First-principles data

Compound & Symmetry & Method & Volume [Å³/atom] \\
\hline
TlSrCuCl₄ & P2₁/m, monoclinic & r2SCAN+rVV10 & 26 \\